First-principles data

A random solid solution of SrWxMo1−xO4 (x = 0.25) (I41/a) was studied in HSE06, where its gaps to the conduction edge at other points (near k = (0.36, 0.54, 0)) equals 5.57 eV.
Within r2SCAN, the dilute N(O) defect in Ba2ZrRuO6 (Fm-3m) (remark: with a chemical potential of -2.23 eV for the replaced atom) is found to have a heat of solution from its element of 1.48 eV.
The V(O) defect in Zn2GaO2N (Cmc21) was studied in DD-RSH-CAM (remark: further charges may be stable), where its transition level above valence band (+2/0) equals 2.16 eV and its transition level below conduction band (+2/0) equals 1.37 eV.
Na2CdGeS4 (Pmn21) was studied in PBEsol, where its energy of formation equals -0.77 eV/atom.
Ta3Ga (Pm-3n) was studied in r2SCAN, where its density equals 14.83 g/cm³, its energy above competing phases equals 105 meV/atom, its cohesive energy equals 6.76 eV/atom and its states at Fermi level equals 1.41 per eV per atom.
ZnTe (P6422) was studied in PET-OMAD-S (machine-learned potential), where its lowest optical phonon at the zone centre (negative if imaginary) equals 47.63 cm⁻¹.
Cs2NiH5 (P4/mmm) was studied in PBEsol+DMFT, where its largest lasting moment of a d shell in the paramagnet equals 0.023 μB, its largest instantaneous moment of a d shell equals 0.932 μB and its mass enhancement of the quasiparticles equals 1.049.
Within r2SCAN, TlCu2Te2 (I4/mmm) is found to have a volume of 25.0 Å³/atom.